Calculations on KSnAs (#186) (ε<sub>biax</sub> = +1% in the (10-10) plane) with DFT-PBEsol yield an electron band mass of 0.10 m_0.
With mBJ, we obtain for Cs<sub>2</sub>PbF<sub>2</sub>I<sub>4</sub> (#139) an electron band mass of 0.84 m_0.
Calculations on C<sub>8</sub>H<sub>14</sub>O<sub>4</sub> (#1) with r²SCAN+rVV10 yield an electron band mass of 7.80 m_0.
With SCAN+rVV10, we obtain for Fe4Ti2SiGe (P4/mmm) (1 + 1 superlattice) (remark: doubtful) an electron band mass of 1.42 m_0.
With DFT (r2SCAN), we obtain for Dy<sub>2</sub>Te<sub>4</sub>O<sub>11</sub> (#15) an electron band mass of 2.30 m_0.
Calculations on Sn<sub>2</sub>Pb<sub>2</sub>GeSTe<sub>4</sub> (#44) (ε<sub>biax</sub> = -1% in the (001) plane) with DFT (r2SCAN) (remark: doubtful) yield an electron band mass of 0.17 m_0.
Calculations on Ca<sub>3</sub>Cd<sub>4</sub>ZnO<sub>8</sub> (#12) with DFT (r2SCAN) yield an electron band mass of 0.27 m_0.
With hybrid DFT (HSE06), we obtain for Co<sub>4</sub>As<sub>4</sub>Te<sub>3</sub>Se (#146) (remark: doubtful: two programs disagree under PBEsol) an electron band mass of 1.24 m_0.
With DFT (r2SCAN), we obtain for CsGaO<sub>2</sub> (#64) an electron band mass of 0.38 m_0.
With DFT (r2SCAN), we obtain for Ca<sub>3</sub>Cu<sub>3</sub>(AsO<sub>4</sub>)<sub>4</sub> (#14) an electron band mass of 13.00 m_0.
With DFT (r2SCAN), we obtain for CaRhTeO<sub>6</sub> (#149) an electron band mass of 8.90 m_0.
Calculations on BaTm<sub>2</sub>NiO<sub>5</sub> (#71) with r²SCAN+U yield an electron band mass of 0.73 m_0.
Calculations on C2INO (P-1) with r²SCAN+D3(BJ) yield an electron band mass of 2.14 m_0.
With r²SCAN+U, we obtain for gillespite-type SrCrSi<sub>4</sub>O<sub>10</sub> an electron band mass of 0.67 m_0.
With r²SCAN+rVV10, we obtain for Ce<sub>4</sub>Te<sub>3</sub>S<sub>4</sub> (#12) an electron band mass of 0.93 m_0.
Calculations on C<sub>9</sub>H<sub>8</sub>N<sub>3</sub>O<sub>5</sub>SV (#11) with r²SCAN+rVV10 yield an electron band mass of 2.30 m_0.